DFT results

TiCoAl5 (P4/mmm) | r2SCAN | ΔE_hull 13 meV atom⁻¹ | crystal binding energy relative to isolated atoms 4.34 eV per atom | D(E_F) 0.34 per eV per atom | γ_bare 5.60 mJ/(mol K²) | calculated density 3.81 g/cc
La2NiAu3Al4 (#115) | r2SCAN | ΔE_hull 50 meV atom⁻¹ | crystal binding energy relative to isolated atoms 4.46 eV per atom | D(E_F) 0.57 per eV per atom | γ_bare 13.5 mJ/(mol K²) | calculated density 8.56 g/cc | E_form (SOC) -0.776 eV per atom
TaNbAs2P2 (#8) | PBEsol+DMFT | Sommerfeld coefficient 0.642 mJ/(mol K²)
ordered Au2In0.5Al0.5 (#11) | r2SCAN | ΔE_hull 60 meV atom⁻¹ | crystal binding energy relative to isolated atoms 3.48 eV per atom | D(E_F) 0.30 per eV per atom | γ_bare 2.13 mJ/(mol K²) | calculated density 14.01 g/cc | E_form (SOC) -0.208 eV per atom
Pd3Ni2AgIn2 (#160) | PBEsol+DMFT | Sommerfeld coefficient 20.784 mJ/(mol K²)
Ca2Rh4GaSn3 (#115) | r2SCAN | ΔE_hull 27 meV atom⁻¹ | crystal binding energy relative to isolated atoms 4.53 eV per atom | D(E_F) 0.47 per eV per atom | γ_bare 11.0 mJ/(mol K²) | calculated density 7.42 g/cc | E_form (SOC) -0.670 eV per atom
Ca2RhAlO6 (#12) | PBEsol+DMFT | Sommerfeld coefficient 39.29 mJ/(mol K²)
Ni3MnSe6 (#146) | r2SCAN | ΔE_hull 81 meV atom⁻¹ | crystal binding energy relative to isolated atoms 3.62 eV per atom | D(E_F) 0.37 per eV per atom | γ_bare 8.8 mJ/(mol K²) | calculated density 6.43 g/cc
γ′-Ni3Al (Pm-3m), +3.6% biaxial strain in the (110) plane | PBEsol+DMFT | Sommerfeld coefficient 23.020 mJ/(mol K²); vs experimental value: unstrained Ni3Al (Cu3Au type, Pm-3m): Sommerfeld coefficient = 26 mJ/(mol K²)
FeCo7Ni4 (#2) | r2SCAN | ΔE_hull 46 meV atom⁻¹ | crystal binding energy relative to isolated atoms 4.71 eV per atom | D(E_F) 0.71 per eV per atom | γ_bare 20.0 mJ/(mol K²) | calculated density 8.93 g/cc
Fe2PtAl3 (#123) | PBEsol+DMFT | Sommerfeld coefficient 18.492 mJ/(mol K²)
Nb3B4 (#71) | PBEsol+DMFT | Sommerfeld coefficient 5.201 mJ/(mol K²)
LaIrAl6 (#123) | r2SCAN | ΔE_hull 15 meV atom⁻¹ | crystal binding energy relative to isolated atoms 4.68 eV per atom | D(E_F) 0.31 per eV per atom | γ_bare 5.84 mJ/(mol K²) | calculated density 5.28 g/cc | E_form (SOC) -0.598 eV per atom
ScCoPtAl (#216) | r2SCAN | ΔE_hull 27 meV atom⁻¹ | crystal binding energy relative to isolated atoms 5.41 eV per atom | D(E_F) 0.28 per eV per atom | γ_bare 2.64 mJ/(mol K²) | calculated density 9.09 g/cc | E_form (SOC) -0.895 eV per atom
AgBiO3 (C2/m) | r2SCAN | lowest zone-center optical phonon frequency (negative if imaginary) 64.82 cm^-1 | α_V/3 (300 K) 8.227 ×10⁻⁶ K⁻¹ | Grüneisen constant γ at room temperature 0.793 | heat capacity at constant pressure (300 K) 105.50 J/(mol K) | S(298.15 K) 138.75 J/(mol K)
CrFeRh (#107) | r2SCAN | ΔE_hull 135 meV atom⁻¹ | crystal binding energy relative to isolated atoms 4.55 eV per atom | D(E_F) 0.22 per eV per atom | γ_bare 1.53 mJ/(mol K²) | calculated density 8.71 g/cc
BaCaAg2P2 (#164) | r2SCAN | molar heat capacity at constant volume at 50 K 59.4 J/(mol K) | molar heat capacity at constant volume at 100 K 105.0 J/(mol K) | molar heat capacity at constant volume at 200 K 134.4 J/(mol K) | molar heat capacity at constant volume at 298 K 142.2 J/(mol K) | molar heat capacity at constant volume at 600 K 147.6 J/(mol K) | molar heat capacity at constant volume at 1000 K 148.8 J/(mol K)
ZrW2CrN2 (#99) | PBEsol+DMFT | Sommerfeld coefficient 4.944 mJ/(mol K²)
La2ZnIn (#25) | r2SCAN | ΔE_hull 39 meV atom⁻¹ | crystal binding energy relative to isolated atoms 3.40 eV per atom | D(E_F) 0.81 per eV per atom | γ_bare 7.60 mJ/(mol K²) | calculated density 6.75 g/cc
Hf2Co2In, (100) film, about 7 Å thick (on the ordered crystal's own axes) | PBEsol+DMFT | Sommerfeld coefficient 10.695 mJ/(mol K²)
CaCuP (#194) | r2SCAN | ΔE_hull 0.0 meV atom⁻¹ | crystal binding energy relative to isolated atoms 4.12 eV per atom | D(E_F) 0.04 per eV per atom | γ_bare 0.27 mJ/(mol K²) | calculated density 4.07 g/cc
Y3RuAl3Sn2 (#189), (10-10) face, 6.2 Å thick layer | PBEsol+DMFT | Sommerfeld coefficient 16.362 mJ/(mol K²)
Mo3C2P (#155) | PET-OMAD-S (machine-learned potential) | α_V/3 (300 K) 4.758 ×10⁻⁶ K⁻¹ | Grüneisen constant γ at room temperature 1.494 | heat capacity at constant pressure (300 K) 115.80 J/(mol K) | S(298.15 K) 100.32 J/(mol K)
orthorhombic-I HfO2 (#61) | r²SCAN, quasi-harmonic to first order, at constant pressure, with the electrons' part, if any | heat capacity at constant pressure at room temperature (r2SCAN) 57.3 J/(mol K); vs experimental value: HfO2 (phase not stated): heat capacity = 60.25 J/(mol K) (298.15 K)
TaNiTe2 (#53) | PBEsol+DMFT | Sommerfeld coefficient 4.608 mJ/(mol K²)
FeCoRh2 (#123) | r2SCAN | ΔE_hull 14 meV atom⁻¹ | crystal binding energy relative to isolated atoms 5.19 eV per atom | D(E_F) 0.57 per eV per atom | γ_bare 5.36 mJ/(mol K²) | calculated density 10.1 g/cc
NbTe4 (#124), +0.75% equibiaxial strain in (100) | PBEsol+DMFT | Sommerfeld coefficient 3.210 mJ/(mol K²)
Zr2TcIn (#123) | ab initio molecular dynamics (r²SCAN, at a learned potential's melting point) | melting enthalpy ΔH_m from first-principles molecular dynamics 137.2 kJ/mol | relative volume change upon fusion 6.1 % | volume of the solid at the calculated melting point from ab initio molecular dynamics 21.47 Å³ per atom | melt density from ab initio molecular dynamics at the calculated melting temperature 7.21 g/cc | mean atomic D_liq at the calculated T_m (ab initio MD) 1.5 10⁻⁵ cm²/s | electronic density of states at the Fermi energy, N(E_F), in the molten state at the predicted melting temperature (ab initio MD) 0.91 per eV and atom
LaAg5Ga2 (#71) | r2SCAN | ΔE_hull 98 meV atom⁻¹ | crystal binding energy relative to isolated atoms 3.20 eV per atom | D(E_F) 0.39 per eV per atom | γ_bare 7.44 mJ/(mol K²) | calculated density 8.45 g/cc
Y2Rh2Ga (#15) | r2SCAN | ΔE_hull 6 meV atom⁻¹ | crystal binding energy relative to isolated atoms 5.31 eV per atom | D(E_F) 0.46 per eV per atom | γ_bare 5.40 mJ/(mol K²) | calculated density 7.54 g/cc
Pd2CuZn8 (#2) | r2SCAN | ΔE_hull 39 meV atom⁻¹ | crystal binding energy relative to isolated atoms 2.44 eV per atom | D(E_F) 0.26 per eV per atom | γ_bare 6.7 mJ/(mol K²) | calculated density 8.84 g/cc
CaPd3 (#221) | r2SCAN | ΔE_hull 49 meV atom⁻¹ | crystal binding energy relative to isolated atoms 4.12 eV per atom | D(E_F) 0.72 per eV per atom | γ_bare 6.84 mJ/(mol K²) | calculated density 8.74 g/cc